DFT (r2SCAN) predicts that LuIn3 (space group Pm-3m) has a density of 9.09 g/cm³, an energy relative to the most stable decomposition products of -66 meV/atom, a crystal binding energy relative to isolated atoms of 3.30 eV atom⁻¹ and an electronic density of states at the Fermi level N(E_F) of 0.48 per eV per atom.

DFT (PBE) gives terbium diboride (space group P6/mmm) a density of 8.13 g/cm³, an energy relative to the most stable decomposition products of 31 meV/atom and an electronic density of states at the Fermi level N(E_F) of 0.36 per eV per atom. Measurements on it find a density of 8.34 g/cm³ (hexagonal, theoretical density).

r²SCAN+rVV10 predicts that VO2(ClO2) (space group Cc) has a density of 3.12 g/cm³, an energy relative to the most stable decomposition products of 173 meV/atom and a crystal binding energy relative to isolated atoms of 4.28 eV atom⁻¹.

DFT (r2SCAN) predicts that UFe2Si2 (space group I4/mmm) (no spin) has a density of 9.52 g/cm³, a crystal binding energy relative to isolated atoms of 5.17 eV atom⁻¹ and an electronic density of states at the Fermi level N(E_F) of 0.415 per eV per atom.

DFT (PBE) predicts that Ba2Rh9B6 (space group P6/mmm) has a density of 8.55 g/cm³, a crystal binding energy relative to isolated atoms of 5.91 eV atom⁻¹ and an electronic density of states at the Fermi level N(E_F) of 0.24 per eV per atom.

r²SCAN+U gives VO (space group P63/mmc) a density of 5.50 g/cm³ and an energy relative to the most stable decomposition products of 28 meV/atom. In the lab, VO (cubic, defect NaCl type, Fm-3m) shows a density of 5.76 g/cm³.

DFT (PBE) gives ScAlN2 (space group P3m1) a density of 3.298 g/cm³, a mean NN distance of 1.953 angstrom, an a-axis lattice constant of 3.340 angstrom, a unit-cell edge length c of 5.210 angstrom and an Al-site bond length averaged over the 4 nearest neighbours of 1.967 angstrom.

DFT (r2SCAN) gives RbCo2H6 (space group Fd-3m) a density of 4.56 g/cm³, a crystal binding energy relative to isolated atoms of 2.76 eV atom⁻¹ and an electronic density of states at the Fermi level N(E_F) of 0.12 per eV per atom.

r²SCAN+rVV10 predicts that PbCuI3 (space group P63mc) has a density of 6.07 g/cm³ and a crystal binding energy relative to isolated atoms of 2.78 eV atom⁻¹.

DFT (r2SCAN) predicts that BaLa2O4 (space group Cmcm) has a density of 6.18 g/cm³, an energy relative to the most stable decomposition products of 39 meV/atom and a crystal binding energy relative to isolated atoms of 6.43 eV atom⁻¹.

DFT (r2SCAN) gives Sr3Cr2Re2O12 (space group R3m) a density of 6.73 g/cm³, a crystal binding energy relative to isolated atoms of 5.72 eV atom⁻¹ and an electronic density of states at the Fermi level N(E_F) of 0.202 per eV per atom.

DFT (r2SCAN) gives B19 WIr (space group Pmma) a density of 20.99 g/cm³, a crystal binding energy relative to isolated atoms of 7.85 eV atom⁻¹ and an electronic density of states at the Fermi level N(E_F) of 0.59 per eV per atom.

DFT (r2SCAN) gives Mg2Rh4TlSn (space group P4/mmm) a density of 10.29 g/cm³, an energy relative to the most stable decomposition products of -2 meV/atom, a crystal binding energy relative to isolated atoms of 4.32 eV atom⁻¹ and an electronic density of states at the Fermi level N(E_F) of 0.18 per eV per atom.

DFT (PBE) predicts that BaCa2Bi2 (space group P-3m1) has a density of 5.12 g/cm³, an energy relative to the most stable decomposition products of -36 meV/atom and a crystal binding energy relative to isolated atoms of 3.09 eV atom⁻¹.

r²SCAN+U+rVV10 gives CuMnBr4 (space group P2/c) a density of 4.75 g/cm³, an energy relative to the most stable decomposition products of 69 meV/atom and an electronic density of states at the Fermi level N(E_F) of 0.16 per eV per atom.

r²SCAN+rVV10 gives CsInBr2 (space group Amm2) a density of 4.73 g/cm³, an energy relative to the most stable decomposition products of 43 meV/atom and a crystal binding energy relative to isolated atoms of 2.96 eV atom⁻¹.